Computed values

1. Ga$_{7}$AlAs$_{2}$Sb$_{6}$ (Pm, monoclinic): DFT (r2SCAN) shortest distance from Sb to its first shell of neighbours 2.606 Å, longest distance from Sb to its first shell of neighbours 2.677 Å